Computed values

When CuPtRhZr [Pmmm, orthorhombic] is calculated with r2SCAN, the R at λ = 450 nm is 63 %, the R at λ = 550 nm is 62 %, the R at λ = 633 nm is 60 % and the R at λ = 650 nm is 60 %.
When IrYSb [Pnma, orthorhombic] is calculated with r2SCAN, the R at λ = 450 nm is 40 %, the R at λ = 550 nm is 39 %, the R at λ = 633 nm is 42 % and the R at λ = 650 nm is 44 %.
We ran r2SCAN on GaNiLa [P2_1/c, monoclinic] and found that its R at λ = 450 nm is 51 %, its R at λ = 550 nm is 51 %, its R at λ = 633 nm is 52 % and its R at λ = 650 nm is 52 %.
When ZnRh2Mg [Fm-3m, cubic] is calculated with r2SCAN, the R at λ = 450 nm is 50 %, the R at λ = 550 nm is 46 %, the R at λ = 633 nm is 48 % and the R at λ = 650 nm is 51 %.
We ran r2SCAN on RuAuZn [P4/nmm] and found that its R at λ = 450 nm is 66 %, its R at λ = 550 nm is 62 %, its R at λ = 633 nm is 67 % and its R at λ = 650 nm is 68 %.
We ran r2SCAN on Sn2Ti4CN [P-3m1, trigonal] and found that its R at λ = 450 nm is 46 %, its R at λ = 550 nm is 52 %, its R at λ = 633 nm is 50 % and its R at λ = 650 nm is 49 %.
We ran r2SCAN on CuCoY2C [P4/mmm, tetragonal] and found that its R at λ = 450 nm is 47 %, its R at λ = 550 nm is 44 %, its R at λ = 633 nm is 44 % and its R at λ = 650 nm is 44 %.
When NiTmGe3 [Cmmm, orthorhombic] is calculated with r2SCAN, the R at λ = 450 nm is 51 %, the R at λ = 550 nm is 54 %, the R at λ = 633 nm is 57 % and the R at λ = 650 nm is 57 %.
We ran r2SCAN on AlGa2Ta2 [C2/c, monoclinic] and found that its R at λ = 450 nm is 45 %, its R at λ = 550 nm is 50 %, its R at λ = 633 nm is 50 % and its R at λ = 650 nm is 50 %.
When Zr3InN [C2/m] is calculated with r2SCAN, the R at λ = 450 nm is 52 %, the R at λ = 550 nm is 52 %, the R at λ = 633 nm is 52 % and the R at λ = 650 nm is 52 %.
We ran r2SCAN on GaTi3Hf3Sb2 [P-62m, hexagonal] and found that its R at λ = 450 nm is 40 %, its R at λ = 550 nm is 47 %, its R at λ = 633 nm is 53 % and its R at λ = 650 nm is 54 %.
We ran r2SCAN on Mn5V4Zr [P4/mmm, tetragonal] and found that its R at λ = 450 nm is 48 %, its R at λ = 550 nm is 47 %, its R at λ = 633 nm is 49 % and its R at λ = 650 nm is 49 %.
When Ba2InGa4Al3 [P-4m2] is calculated with r2SCAN, the R at λ = 450 nm is 64 %, the R at λ = 550 nm is 60 %, the R at λ = 633 nm is 58 % and the R at λ = 650 nm is 57 %.
When AgSrTe2Se4 [I-42m, tetragonal] is calculated with r2SCAN+rVV10, the R at λ = 450 nm is 42 %, the R at λ = 550 nm is 49 %, the R at λ = 633 nm is 52 % and the R at λ = 650 nm is 52 %.
When Ga3Au2Sr [C2/m, monoclinic] is calculated with r2SCAN, the R at λ = 450 nm is 58 %, the R at λ = 550 nm is 65 %, the R at λ = 633 nm is 66 % and the R at λ = 650 nm is 66 %.
When AlZnZr4 [I422, tetragonal] is calculated with r2SCAN, the R at λ = 450 nm is 60 %, the R at λ = 550 nm is 63 %, the R at λ = 633 nm is 58 % and the R at λ = 650 nm is 58 %.